Calculated properties

[LDA] pyrite-type LiO2: cell volume = 102.1 Å³, number of atoms in the cell = 12
[GFN1-xTB (tight binding)] tantalum tungsten zirconium selenide TaW2ZrSe8 (No. 25): cell volume = 236.2 Å³, number of formula units Z = 1
[PET-OMAD-S (machine-learned potential)] yttrium boride YB6 (No. 221): cell volume (7 atoms) = 67.69 Å³
[r²SCAN] zinc indium hafnium nitride ZnInHfN3 (No. 156): cell volume = 946.8 Å³, number of atoms in the cell = 72
[HSE06+D3] hafnium germanide Hf3Ge2 (No. 127): cell volume = 180.8 Å³, number of formula units Z = 2
[r²SCAN+rVV10] Ag2GaBSe4 (No. 82): cell volume (16 atoms) = 346.1 Å³
[r²SCAN+U] copper nickel oxide CuNi4O5 (No. 12): cell volume = 184.4 Å³, number of formula units Z = 2
[LAK] alpha′-FeCo: cell volume = 24.15 Å³, number of formula units Z = 1
[r²SCAN+U] copper nickel hafnium oxide CuNiHfO4 (No. 129): cell volume = 155.3 Å³, number of atoms in the cell = 14
[r²SCAN] Y2SiSe (No. 141): cell volume = 395.4 Å³, number of formula units Z = 4
[PBEsol] lithium barium indium antimonide LiBaInSb2 (No. 119): cell volume (10 atoms) = 290.8 Å³, volume per atom = 29.08 Å³
[PET-OMat-S (machine-learned potential)] ZnCd4S2Te3 (R3m): cell volume (hexagonal axes) = 921.6 Å³, number of formula units Z = 3, volume per atom = 30.72 Å³
[r²SCAN] Ca3Y(BO3)3 (No. 8): cell volume = 389.1 Å³, number of formula units Z = 2, volume per atom = 12.16 Å³
[PBEsol] Sn2CdS2Se (No. 156): cell volume (6 atoms) = 139.6 Å³, volume per atom = 23.27 Å³
[PBE] CaGa5 intermetallic (No. 216): cell volume (24 atoms) = 497.7 Å³
[PBE] MnFe3 intermetallic (No. 25): cell volume (4 atoms) = 41.60 Å³, volume per atom = 10.40 Å³
[r²SCAN] CuAl2PN4 (No. 82): cell volume (Z = 2) = 158.4 Å³
[r²SCAN] GeSi7 (P3m1): cell volume = 163.2 Å³, number of atoms in the cell = 8
[r²SCAN] Ca2La4Sn2PN (No. 139): cell volume = 584.2 Å³, number of formula units Z = 2
[PET-OMAD-S (machine-learned potential)] gallium aluminum nitride Ga3Al2N5 (No. 119): cell volume = 220.5 Å³, number of formula units Z = 2, volume per atom = 11.02 Å³
[MACE-MPA-0 (machine-learned potential)] TaRuAgCu intermetallic (No. 47): cell volume = 60.20 Å³, number of atoms in the cell = 4, volume per atom = 15.05 Å³
[r²SCAN+D4] NbO2Cl (No. 11): cell volume = 147.8 Å³, number of atoms in the cell = 8
[r²SCAN+rVV10] Mg3BiAs2P (No. 186): cell volume = 334.7 Å³, number of atoms in the cell = 14, volume per atom = 23.91 Å³
[PBE] SrGeN2 (I-42d): cell volume = 235.8 Å³, number of atoms in the cell = 16, volume per atom = 14.74 Å³